Task: estimate the r²SCAN result for neutral Ag_{Al} (next to 3 Ir) in IrAg₂CuAl₄ (P3m1) (32-atom supercell, referenced to the pure elements).
Answer: formation energy 2.00 eV

Q: What does r²SCAN give for InGaSbAs (P4/nmm)?
A: The highest zone-center phonon frequency of the computed cell is 172.3 cm-1.

Task: estimate the r2SCAN + spin-orbit coupling result for Ba₃Si₂ (P4₃2₁2).
Answer: magnitude of the valence-band spin splitting 5 meV and spin splitting of the conduction band 5 meV

Task: estimate the r2SCAN+U result for Sr₂LaMn₃O₉ (C2/c).
Answer: compression modulus 175 GPa

Task: estimate the r²SCAN result for ScPdZnIn (F4̄3m).
Answer: N(E_F) 0.40 per eV per atom

Task: estimate the r²SCAN result for wurtzite MgTe (P63mc) (+3% biaxial strain in the (0001) plane).
Answer: strain energy E_s 12.19 meV atom⁻¹ and avg. in-plane stress (+ = tension) 1.875 GPa

Q: What does r²SCAN give for Cu3InSe4 (I-42m)?
A: The compression modulus is 69 GPa.

Task: estimate the r2SCAN+rVV10 result for Rb₂NiCrS₄ (Fddd).
Answer: formation energy relative to the convex hull 52 meV atom⁻¹, cohesive energy 3.84 eV atom⁻¹ and crystallographic density D_x 3.45 g/cm³

Task: estimate the r²SCAN result for Mg₁₂PdIn₃ (P4/mmm).
Answer: N(E_F) 0.38 per eV per atom

Task: estimate the r2SCAN+rVV10 result for Au₂MnGeS₄ (I4̄).
Answer: cell volume per atom 21.3 Å³ per atom

Q: What does r2SCAN+rVV10 give for C₁₂H₁₀MnN₂O₆ (C2/c)?
A: The modulus of elasticity in shear is 12.6 GPa, the Young's modulus is 32.3 GPa, the Poisson's ratio is 0.28, the crystallographic density D_x is 1.96 g/cm³, the hydrostatic bulk modulus is 20.2 GPa and the universal anisotropic index is 2.4.

Q: What does r²SCAN give for RbKCdPb (Ama2)?
A: The enthalpy of formation is -0.27 eV atom⁻¹.

Q: What does r²SCAN give for Gd₂YMg₃RhIr₂ (Amm2)?
A: The size of the spin moment per gadolinium atom with spin-orbit interaction included is 7.07 μB.

Q: What does r2SCAN+rVV10 give for Cs₂BaGeCl₆ (P2₁/c)?
A: The modulus of elasticity in shear is 7.5 GPa and the Young's modulus is 20.5 GPa.

Task: estimate the r2SCAN+rVV10 result for RbPbTlBr₆ (P312).
Answer: electron effective mass 0.86 m_0

Task: estimate the r²SCAN result for CaCoBN (P4/nmm).
Answer: V_zz at the Ca nucleus 2.19 ×10²¹ V/m², η_Q(Ca) 0.00, absolute value of the nuclear quadrupole coupling constant of calcium 2.16 MHz, highest NQR transition frequency for Ca 0.462 MHz, V_zz at the Co nucleus -3.55 ×10²¹ V/m² and η_Q(Co) 0.00